DFT results

Pb4Al6O12Te (space group I-43m) (temperature: 300) was studied in DFT-HSE06, where its HSE06 κph(300 K) along the crystallographic c axis from the Peierls–Boltzmann equation equals 1.38 W/(m·K).